1. SrB2C2 (space group I4/mcm): DFT (r2SCAN) elastic stiffness coefficient c13 23.43 GPa, elastic stiffness coefficient c33 161.6 GPa, elastic stiffness coefficient c44 61.68 GPa, Poisson's ratio (Voigt–Reuss–Hill average) 0.207, vL (polycrystal) 8.455 km s⁻¹, S-wave velocity of the polycrystalline material 5.141 km s⁻¹
2. BaV2PdO8 (space group P-3): DFT (PBEsol) elastic stiffness coefficient c13 31.66 GPa, elastic stiffness coefficient c33 82.54 GPa, elastic stiffness coefficient c44 42.33 GPa, Poisson's ratio (Voigt–Reuss–Hill average) 0.191, vL (polycrystal) 4.167 km s⁻¹, S-wave velocity of the polycrystalline material 2.576 km s⁻¹
3. rhombohedral SrCdAsI (space group R-3m): rVV10 elastic stiffness coefficient c13 14.30 GPa, elastic stiffness coefficient c33 36.06 GPa, elastic stiffness coefficient c44 9.66 GPa, Poisson's ratio (Voigt–Reuss–Hill average) 0.280
4. rhombohedral ordered Cd0.5Zn0.5S0.75Se0.25 (space group R3m): DFT (PBEsol) elastic stiffness coefficient c13 44.28 GPa, elastic stiffness coefficient c33 116.2 GPa, elastic stiffness coefficient c44 19.28 GPa, Poisson's ratio (Voigt–Reuss–Hill average) 0.344, vL (polycrystal) 4.433 km s⁻¹, S-wave velocity of the polycrystalline material 2.162 km s⁻¹
5. tetragonal Mn2Fe3Pt5 (space group P4/mmm): DFT (PBEsol) (remark: not the ground state) elastic stiffness coefficient c13 168.3 GPa, elastic stiffness coefficient c33 312.2 GPa, elastic stiffness coefficient c44 115.3 GPa, maximum spin magnetic moment on a single atom 3.632 μ_B, Poisson's ratio (Voigt–Reuss–Hill average) 0.303, vL (polycrystal) 4.702 km s⁻¹